First-principles data

[r2SCAN] tetragonal Ni₄Fe(121) (space group No. 87), top layer Ni4Fe, then Ni4Fe: tensile surface stress averaged over directions = 2.3 N/m